Computed values

crystal & symmetry & theory & result \\
\hline
Ti2ZnGe & P4/mmm & r²SCAN+rVV10 & cell volume 60.20 Å³; number of formula units Z 1; volume per atom 15.05 Å³ \\
Sn$_{3}$Ge$_{2}$ & No. 160 & PET-OMAD-S (machine-learned potential) & cell volume (hexagonal axes) 893.0 Å³; number of formula units Z 6; volume per atom 29.77 Å³ \\